crystal	space group	functional	result
Ti<sub>5</sub>Cu	Cmmm, #65	DFT-HSE06	volume of the conventional unit cell 196.6 Å³; number of atoms in the cell 12
BaCu2Sn2	C2/m	PET-MAD-S 1.6 (machine-learned potential)	unit cell volume (10 atoms) 246.1 Å³